{"compound": "HfGeO4", "space_group": "Cmmm", "method": "LDA", "unit cell volume [Å³]": 128.3, "number of atoms in the cell": 12}